Calculated properties

At the HSE06 level, Al3AsP2 (space group I-4m2, tetragonal) shows a total magnetic moment per formula unit of 0.00 μ_B.